Computed values

formula & space group & theory & result & measured \\
\hline
cobalt trifluoride & I4$_{1}$/amd, no. 141 & r2SCAN+U & theoretical density 2.95 g/cc; energy relative to the most stable decomposition products 35 meV atom⁻¹ & CoF3 (phase not stated): density = 3.88 g/cm³ (hexagonal crystals) \\
beta-diniobium carbide & - & DFT (r2SCAN) & theoretical density 7.80 g/cc; energy relative to the most stable decomposition products 21 meV atom⁻¹; cohesion energy 7.40 eV/atom; DOS at the Fermi level 0.37 per eV per atom & Nb2C (hexagonal close-packed L'3, P63/mmc): density = 7.796 g/cm³ (x-ray); Nb2C (hexagonal, P63/mmc): cohesive energy = 8.1 eV per atom (atomization energy from thermochemical data at 298 K) \\
Fe$_{2}$CoSi & R-3m, no. 166 & DFT (r2SCAN) & theoretical density 7.62 g/cc; cohesion energy 4.99 eV/atom; DOS at the Fermi level 0.70 per eV per atom & - \\
Ca$_{3}$Pr$_{6}$Cu$_{2}$Bi$_{9}$ & P-3, no. 147 & DFT-PBE & theoretical density 7.55 g/cc; energy relative to the most stable decomposition products 24 meV atom⁻¹; DOS at the Fermi level 0.17 per eV per atom & - \\